Computed values

Sr3WO6 in C2/m, electrons; r²SCAN+SOC; Seebeck coefficient S at T = 900 K and doping concentration 1e+18 cm⁻³: -740 μV K⁻¹; Seebeck coefficient S at T = 900 K and doping concentration 1e+19 cm⁻³: -542 μV K⁻¹; Seebeck coefficient S at T = 900 K and doping concentration 1e+20 cm⁻³: -347 μV K⁻¹; Seebeck coefficient S at T = 900 K and doping concentration 1e+21 cm⁻³: -167 μV K⁻¹
BaGeS2 in P2_1/c, conduction electrons; r²SCAN+SOC; Seebeck coefficient S at T = 900 K and doping concentration 1e+18 cm⁻³: -714 μV K⁻¹; Seebeck coefficient S at T = 900 K and doping concentration 1e+19 cm⁻³: -516 μV K⁻¹; Seebeck coefficient S at T = 900 K and doping concentration 1e+20 cm⁻³: -321 μV K⁻¹; Seebeck coefficient S at T = 900 K and doping concentration 1e+21 cm⁻³: -142 μV K⁻¹
KH4F5 in I4_1/a, conduction electrons; r²SCAN+SOC; Seebeck coefficient S at T = 900 K and doping concentration 1e+18 cm⁻³: -578 μV K⁻¹; Seebeck coefficient S at T = 900 K and doping concentration 1e+19 cm⁻³: -381 μV K⁻¹; Seebeck coefficient S at T = 900 K and doping concentration 1e+20 cm⁻³: -192 μV K⁻¹
La2AgP2O in C2/m, electrons; HSE06+SOC; Seebeck coefficient S at T = 900 K and doping concentration 1e+18 cm⁻³: -61 μV K⁻¹; Seebeck coefficient S at T = 900 K and doping concentration 1e+19 cm⁻³: -329 μV K⁻¹; Seebeck coefficient S at T = 900 K and doping concentration 1e+20 cm⁻³: -215 μV K⁻¹; Seebeck coefficient S at T = 900 K and doping concentration 1e+21 cm⁻³: -70 μV K⁻¹
InF in P4/nmm, holes; HSE06+SOC; Seebeck coefficient S at T = 900 K and doping concentration 1e+18 cm⁻³: -23 μV K⁻¹; Seebeck coefficient S at T = 900 K and doping concentration 1e+19 cm⁻³: -22 μV K⁻¹; Seebeck coefficient S at T = 900 K and doping concentration 1e+20 cm⁻³: -21 μV K⁻¹; Seebeck coefficient S at T = 900 K and doping concentration 1e+21 cm⁻³: 0 μV K⁻¹
CuIn2AsTe2 in I-4m2, holes; r²SCAN+SOC (remark: The undoped crystal's own electrons and holes change the coefficient by 10 μV/K or more up to 10¹⁹ per cm³ at 300 K, up to 10¹⁹ at 600 K and up to 10²⁰ at 900 K, and the second set's often at heavier doping and lower temperature too. Those values, of which some even have their sign reversed, hang on the gap, and on giving electrons and holes the same relaxation time. r2SCAN usually makes a gap too narrow. HSE06 gives these bands a gap of 0.44 eV); Seebeck coefficient S at T = 900 K and doping concentration 1e+18 cm⁻³: -79 μV K⁻¹; Seebeck coefficient S at T = 900 K and doping concentration 1e+19 cm⁻³: 22 μV K⁻¹; Seebeck coefficient S at T = 900 K and doping concentration 1e+20 cm⁻³: 215 μV K⁻¹; Seebeck coefficient S at T = 900 K and doping concentration 1e+21 cm⁻³: 108 μV K⁻¹
α-NaFeO2-type HfSrN2 in R-3m, conduction electrons; HSE06+SOC; Seebeck coefficient S at T = 900 K and doping concentration 1e+18 cm⁻³: -603 μV K⁻¹; Seebeck coefficient S at T = 900 K and doping concentration 1e+19 cm⁻³: -408 μV K⁻¹; Seebeck coefficient S at T = 900 K and doping concentration 1e+20 cm⁻³: -218 μV K⁻¹; Seebeck coefficient S at T = 900 K and doping concentration 1e+21 cm⁻³: -73 μV K⁻¹
LiYS2 in R-3m, holes; HSE06+SOC; Seebeck coefficient S at T = 900 K and doping concentration 1e+18 cm⁻³: 703 μV K⁻¹; Seebeck coefficient S at T = 900 K and doping concentration 1e+19 cm⁻³: 505 μV K⁻¹; Seebeck coefficient S at T = 900 K and doping concentration 1e+20 cm⁻³: 310 μV K⁻¹; Seebeck coefficient S at T = 900 K and doping concentration 1e+21 cm⁻³: 147 μV K⁻¹
HfMgN2 in I4_1/amd, holes; r²SCAN+SOC; Seebeck coefficient S at T = 900 K and doping concentration 1e+18 cm⁻³: 658 μV K⁻¹; Seebeck coefficient S at T = 900 K and doping concentration 1e+19 cm⁻³: 470 μV K⁻¹; Seebeck coefficient S at T = 900 K and doping concentration 1e+20 cm⁻³: 281 μV K⁻¹; Seebeck coefficient S at T = 900 K and doping concentration 1e+21 cm⁻³: 134 μV K⁻¹
CdAsP in I2_12_12_1, conduction electrons; r²SCAN+SOC (remark: The undoped crystal's own electrons and holes change the coefficient by 10 μV/K or more up to 10¹⁸ per cm³ at 900 K, and the second set's often at heavier doping and lower temperature too. Those values hang on the gap, and on giving electrons and holes the same relaxation time. r2SCAN usually makes a gap too narrow. HSE06 gives these bands a gap of 1.16 eV); Seebeck coefficient S at T = 900 K and doping concentration 1e+18 cm⁻³: -471 μV K⁻¹; Seebeck coefficient S at T = 900 K and doping concentration 1e+19 cm⁻³: -350 μV K⁻¹; Seebeck coefficient S at T = 900 K and doping concentration 1e+20 cm⁻³: -172 μV K⁻¹
Zr(PO4)F in C2/c, electrons; HSE06+SOC; Seebeck coefficient S at T = 900 K and doping concentration 1e+18 cm⁻³: -777 μV K⁻¹; Seebeck coefficient S at T = 900 K and doping concentration 1e+19 cm⁻³: -579 μV K⁻¹; Seebeck coefficient S at T = 900 K and doping concentration 1e+20 cm⁻³: -381 μV K⁻¹; Seebeck coefficient S at T = 900 K and doping concentration 1e+21 cm⁻³: -186 μV K⁻¹
PbOHI in Pnma, conduction electrons; r²SCAN+SOC; Seebeck coefficient S at T = 900 K and doping concentration 1e+18 cm⁻³: -727 μV K⁻¹; Seebeck coefficient S at T = 900 K and doping concentration 1e+19 cm⁻³: -528 μV K⁻¹; Seebeck coefficient S at T = 900 K and doping concentration 1e+20 cm⁻³: -331 μV K⁻¹; Seebeck coefficient S at T = 900 K and doping concentration 1e+21 cm⁻³: -141 μV K⁻¹